PBE0 run on monoclinic HfO2 (P21/c), Ba on Hf's site next to Mg on Hf's site finished: metastable E(-3/-4) - E_VBM = 3.02 eV
PBE0 run on low quartz (silica), sulfur-fluorine pair (S_O–F_i) finished: metastable E(+2/+1) - E_VBM = 0.49 eV
HSE06 run on wurtzite ZnO (P63mc), Ag on Zn's site next to a vacancy of O finished: metastable E(+1/0) - E_VBM = 1.66 eV, metastable E_CBM - E(+1/0) = 0.87 eV, metastable E(0/-1) - E_VBM = 1.62 eV, metastable E_CBM - E(0/-1) = 0.91 eV
r2SCAN run on monoclinic gallium(III) oxide, sulfur-oxygen pair (S_O–O_i) finished: metastable E(+1/0) - E_VBM = 1.17 eV, metastable E(-1/-2) - E_VBM = 2.31 eV
r2SCAN run on α-aluminum oxide (R-3c), vacancy-hydrogen pair (Vac_Al–H_i) (remark: the host may rearrange around v_Al–H_i(-4); v_Al–H_i(-4) may not be converged) finished: metastable E(-3/-4) - E_VBM = 5.11 eV
HSE06 run on w-aluminum nitride, vacancy-hydrogen pair (Vac_N–H_i) finished: metastable E(+1/0) - E_VBM = 2.91 eV, metastable E_CBM - E(+1/0) = 2.69 eV
r2SCAN run on magnesium oxide (MgO) (Fm-3m), nitrogen replacing oxygen (N_O) finished: metastable E(+3/+2) - E_VBM = -0.57 eV, metastable E(+2/+1) - E_VBM = -1.01 eV
HSE06 run on carbon (C) (Fd-3m), phosphorus-tin pair (P_C–Sn_C) (remark: P_C–Sn_C(-1) may not be converged) finished: metastable E(0/-1) - E_VBM = 4.19 eV, metastable E_CBM - E(0/-1) = 1.12 eV
HSE06 run on hexagonal lanthana (P-3m1), silicon-hydrogen pair (Si_La–H_i) finished: metastable E(-1/-2) - E_VBM = 4.22 eV, metastable E_CBM - E(-1/-2) = 1.09 eV
HSE06 run on InGaZnO4 (P2/m), Al on Zn's site next to a vacancy of In, an ordered alloy (remark: Al_Zn–v_In(0) can rearrange into a lower defect; Al_Zn–v_In can rearrange into a lower defect) finished: metastable E(0/-1) - E_VBM = 0.74 eV, metastable E_CBM - E(0/-1) = 2.25 eV
r2SCAN run on m-zirconium dioxide, carbon-strontium pair (C_O–Sr_Zr) finished: metastable E(+3/+2) - E_VBM = 1.31 eV, metastable E(+2/+1) - E_VBM = 2.52 eV, metastable E(+1/0) - E_VBM = 2.47 eV, metastable E(-2/-3) - E_VBM = 3.12 eV, metastable E(-3/-4) - E_VBM = 3.09 eV
r2SCAN run on wurtzite BeO (P63mc), Li on Be's site next to a vacancy of O (remark: Li_Be–v_O(-3) is lower with its parts further apart) finished: metastable E(-2/-3) - E_VBM = 8.17 eV